Calculated properties

tetragonal LiAuCl₂ (lithium gold chloride) in I4̄2d / DFT-PBEsol / conventional cell volume 358.9 Å³ / number of atoms in the cell 16
YV2Ge2 in I4/mmm / PET-OMat-S (machine-learned potential) / conventional cell volume (Z = 2) 174.9 Å³